HSE predicts that Ga1 Li1 N4 Si2 (#36) has a net magnetic moment of 0.00 μB per formula unit.
r²SCAN predicts that ThCr2Si2-type BaRh₂As₂ has a magnetic moment of 0.00 μB per formula unit.